Q: What does r2SCAN give for AuAl2 on CdS(10-10)?
A: The interface energy per unit area is 0.62 J/m2.